Crystal	Symmetry	Method	Permittivity at 633 nm (ε1)	Permittivity at 633 nm (ε2)
orthorhombic ZrNiRhPd	#47	r2SCAN	26	31
monoclinic Ca3Cu2Au4	#12	r2SCAN	-5.3	14
trigonal dithallium selenide (Tl2Se)	#164	r2SCAN+rVV10	19	11
monoclinic Pd8Zn2Bi	#12	r2SCAN	-8.0	19
hexagonal HoPtSn	#189	r2SCAN	3.0	23
rhombohedral SrPd2Ag	#166	r2SCAN	-3.4	21
tetragonal Ca5Mg4Ag	#123	r2SCAN	-6.1	8.3
Mg8Ga3Sn2	Cmmm	r2SCAN	1.3	33
orthorhombic Hf6NbAl5	#65	r2SCAN	-0.16	25
Zr6Ru5Pd	Immm	r2SCAN	1.1	18
tetragonal TiRh2Cd	#123	r2SCAN	1.3	24
tetragonal Ca3MgAg4	#123	r2SCAN	-13	6.5
tetragonal Co3RhAl4	#123	r2SCAN	1.1	16
monoclinic YMg3Pd	#11	r2SCAN	-9.8	17
hexagonal YPdAs	#189	r2SCAN	11	17
tetragonal YAgIn3	#107	r2SCAN	-3.6	31
tetragonal LaAg2GaGe	#129	r2SCAN	-1.3	15
tetragonal Zr3Al2	#127	r2SCAN	2.7	12
tetragonal Zr2PdCu2	#127	r2SCAN	-1.2	16
orthorhombic Zr2AlSi3	#38	r2SCAN	9.6	20
orthorhombic Au3Ga	#63	r2SCAN	-17	19
tetragonal MgNi2RuC	#123	r2SCAN	-5.2	22
orthorhombic Ca2RhPt2	#71	r2SCAN	-0.08	15
orthorhombic CaLaCu4	#71	r2SCAN	-9.2	10